Simulation summary

InBPSb (space group P3m1) was studied in HSE03, where its conventional cell volume equals 86.82 Å³, its number of formula units Z equals 1 and its volume per atom equals 21.71 Å³.
orthorhombic CdB4Ga (space group No. 47) was studied in r2SCAN, where its conventional cell volume (Z = 1) equals 62.40 Å³.
Within r2SCAN, orthorhombic VRh2Pt (space group No. 40) is found to have a conventional cell volume of 220.6 Å³ and a number of formula units Z of 4.
monoclinic BaCaFeN2 (space group No. 12) was studied in r2SCAN, where its conventional cell volume equals 393.4 Å³ and its number of atoms in the cell equals 20.
Within revPBE+D3(BJ), cubic Ag (elemental silver) (space group No. 225) is found to have a conventional cell volume (4 atoms) of 66.44 Å³.
hexagonal TiTaNi6 (space group No. 187) was studied in r2SCAN, where its conventional cell volume (8 atoms) equals 93.68 Å³.
Within MACE-MPA-0 (machine-learned potential), L10 MnGa (space group No. 123) is found to have a conventional cell volume (Z = 1) of 27.62 Å³ and a volume per atom of 13.81 Å³.
tetragonal RbPt2Ge2 (space group No. 139) was studied in PBE, where its conventional cell volume (Z = 2) equals 249.3 Å³.
Within HSE06, NiZn5 (space group Amm2) is found to have a conventional cell volume (12 atoms) of 162.9 Å³ and a volume per atom of 13.57 Å³.
monoclinic AgCuIn (space group No. 8) was studied in PBEsol, where its conventional cell volume (24 atoms) equals 393.5 Å³.
GaIn4As3Sb2 (space group R3m) was studied in HSE06, where its conventional cell volume (hexagonal axes) equals 896.3 Å³ and its number of formula units Z equals 3.
Within r2SCAN, orthorhombic LaIrGe2 (space group No. 63) is found to have a conventional cell volume of 333.8 Å³ and a number of formula units Z of 4.